With r2SCAN with HSE06 band edges, we obtain for the Mg_La defect in La3CuSiS7 (No. 173) (Δμ at the growth limit of lowest defect ΔHf) (remark: further charges may be stable) a formation energy E_f of the defect with charge +1 for a Fermi level at the top of the valence band of 1.49 eV, a formation energy E_f of the defect with charge 0 for a Fermi level at the top of the valence band of 1.70 eV and a formation energy E_f of the defect with charge -1 for a Fermi level at the top of the valence band of 2.31 eV.

Calculations on CuTi2As3 (No. 115) (in the CuHf2As3 lattice) with r²SCAN yield a lowest zone-center optical phonon frequency (negative if imaginary) of 60.50 cm⁻¹.

Calculations on CaY2Zn4Si4 (No. 71) with r²SCAN yield a theoretical energy band gap of 0.00 eV.

Calculations on Hf2Co2Sn (No. 65) with r²SCAN yield an elastic tensor component C11 of 177 GPa, an elastic tensor component C12 of 65.4 GPa, an elastic tensor component C13 of 90.4 GPa, an elastic tensor component C22 of 255 GPa, an elastic tensor component C23 of 56.8 GPa and an elastic tensor component C33 of 217 GPa.